Simulation summary

According to rev-vdW-DF2, HfSn2S6 in P-31m has a volume of the unit cell of 207.5 Å³ and a number of atoms in the cell of 9.

According to DFT-r2SCAN, NaAgAl3Si in P4/nmm, tetragonal has a volume of the unit cell of 470.2 Å³ and a number of formula units Z of 4.

According to DFT (LDA), AlN in P63/mmc, hexagonal has a volume of the unit cell of 59.01 Å³ and a number of atoms in the cell of 4.

According to r²SCAN, at 300 K with vibrations, Ti3AlC2 MAX phase has a volume of the unit cell of 153.5 Å³, a number of atoms in the cell of 12 and a volume per atom of 12.79 Å³.

According to DFT-HSE06, Ag3Au in P63/mmc, hexagonal has a volume of the unit cell of 141.6 Å³ and a number of formula units Z of 2.

According to DFT-r2SCAN, Pd4As3Se5 in R3, rhombohedral has a volume of the unit cell (hexagonal axes, 36 atoms) of 703.8 Å³.

At the WC level, Lu2Si2Se7 in C2/m shows a volume of the unit cell (22 atoms) of 585.6 Å³.

According to SevenNet-l3i5 (machine-learned potential), Y2NAs in P3m1, trigonal (remark: doubtful: it relaxed to a cell whose proportions differ from the given one's by over 8%) has a volume of the unit cell (Z = 1) of 98.24 Å³.

At the DFT-r2SCAN level, Mg8Hg3RhS12 in P1, triclinic shows a volume of the unit cell (Z = 1) of 559.4 Å³ and a volume per atom of 23.31 Å³.

At the DFT-r2SCAN level, CaAl2O4 in P2/c, monoclinic shows a volume of the unit cell of 152.0 Å³ and a number of formula units Z of 2.

At the optB88-vdW level, Co2Al5 in P63/mmc, hexagonal shows a volume of the unit cell (28 atoms) of 385.8 Å³.

According to DFT-r2SCAN, ZrW7 in P4/mmm has a volume of the unit cell of 131.4 Å³, a number of atoms in the cell of 8 and a volume per atom of 16.43 Å³.

At the SevenNet-l3i5 (machine-learned potential) level, WCo4Cu in F-43m shows a volume of the unit cell (Z = 4) of 278.5 Å³.

According to DFT-r2SCAN, Na2Ag3Br5 in C2/m, monoclinic has a volume of the unit cell (20 atoms) of 499.4 Å³.

According to MS1, La2Si2O7 in C2/m has a volume of the unit cell of 324.8 Å³ and a number of atoms in the cell of 22.

At the WC level, Ga2Al4As5P in P3m1, trigonal shows a volume of the unit cell of 270.4 Å³ and a number of formula units Z of 1.

According to rVV10, GaSeF in P21/m, monoclinic has a volume of the unit cell of 126.6 Å³ and a number of formula units Z of 2.

At the EAM (force field) level, WPt3Cu2 in P4/mmm, tetragonal (remark: doubtful: it relaxed to a cell whose proportions differ from the given one's by over 8%) shows a volume of the unit cell of 84.46 Å³, a number of formula units Z of 1 and a volume per atom of 14.08 Å³.

At the r²SCAN+SOC level, MgTiPtPd in F-43m, cubic shows a volume of the unit cell (16 atoms) of 248.7 Å³ and a volume per atom of 15.54 Å³.

At the DFT-r2SCAN level, Ca4SiN4 in P21/c, monoclinic shows a volume of the unit cell (36 atoms) of 534.6 Å³ and a volume per atom of 14.85 Å³.

At the DFT-HSE06 level, SrCaMg3Ga in R3m shows a volume of the unit cell (hexagonal axes) of 497.1 Å³ and a number of atoms in the cell of 18.

At the r²SCAN+D4 level, ZnCd4Se5 in R3m, rhombohedral shows a volume of the unit cell (hexagonal axes) of 818.1 Å³, a number of formula units Z of 3 and a volume per atom of 27.27 Å³.

According to DFT-r2SCAN, Nd(ClO4)3 in P63/m, hexagonal has a volume of the unit cell of 441.3 Å³ and a number of formula units Z of 2.

At the DFT-r2SCAN level, BaLa47Ni15C in Cm, monoclinic shows a volume of the unit cell of 3922 Å³ and a number of formula units Z of 2.